DFT results

Within r2SCAN+rVV10, Pnma GdGaO3(100) on P2/c ScTaO4(110) is found to have a work of separation of 1.96 J/m², a shortest nearest-neighbour distance across the interface of 1.93 Å and an interface dipole potential of -0.605 eV.
Within r2SCAN+rVV10, the ThSe(100) (Fm-3m)/Dy2O3(110) (Ia-3) interface (remark: this method failed a lab check: work of separation) is found to have a work of separation of 1.04 J/m².